Simulation summary

cubic AlAs, Be–Te defect pair (BeAl–TeAs); HSE06 hybrid DFT (remark: shallow levels aren't counted); sole stable charge state q: 0 e
zinc blende InP in F-43m, C–O defect pair (CP–OP); HSE06 hybrid DFT (remark: shallow levels aren't counted); sole stable charge state q: 0 e
diamond-cubic Ge in Fd-3m, Sb–H defect pair (Sb_Ge–H_i); HSE06 hybrid DFT (remark: shallow levels aren't counted); sole stable charge state q: 0 e